Compound  Symmetry  Case  Method  Orbital moment of the most magnetic element [μB]  Energy relative to the unstrained cell [meV/atom]  Mean in-plane stress, positive in tension [GPa]
CoFe<sub>2</sub>  P-3m1, no. 164  (0001) in-plane biaxial strain of +2.4%, no out-of-plane cell relaxation  DFT (PBEsol)  0.058  18.50  11.02